PET-OMAD-S (machine-learned potential) gives lithium magnesium nitride (LiMgN) (space group F4̄3m) a lowest Γ-point phonon frequency excluding acoustic modes (imaginary reported as negative) of 440.8 cm-1, a mean coefficient of linear thermal expansion at room temperature of 13.37 ×10⁻⁶ K⁻¹, a macroscopic Grüneisen parameter at room temperature of 1.378, a CP(T = 300 K) of 55.59 J/(mol K) and an entropy S at T = 298.15 K of 42.09 J/(mol K).

r2SCAN meta-GGA gives lanthanum nickel germanide (La₃Ni₂Ge₂) (space group Immm) a hull distance of 38 meV/atom, an E_coh per atom of 4.81 eV per atom, a DOS at the Fermi level of 0.82 per eV per atom, a bare Sommerfeld coefficient of 13.51 mJ/(mol K²) and a calculated density of 6.80 g/cm³.

r2SCAN+U predicts that CaNiC₂O₆ (space group R3̄) has a S_vib(50 K) of 8 J/(mol K), a S_vib(100 K) of 37 J/(mol K), a S_vib(200 K) of 103 J/(mol K), a S_vib(298 K) of 159 J/(mol K), a S_vib(600 K) of 286 J/(mol K) and a S_vib(1000 K) of 397 J/(mol K).

r2SCAN+rVV10 predicts that lanthanum gold telluride (LaAuTe) (space group P4/nmm) has a hull distance of 72 meV/atom, an E_coh per atom of 4.82 eV per atom, a DOS at the Fermi level of 0.06 per eV per atom, a bare Sommerfeld coefficient of 0.42 mJ/(mol K²), a calculated density of 8.92 g/cm³ and an E_form (SOC) of -1.285 eV per atom.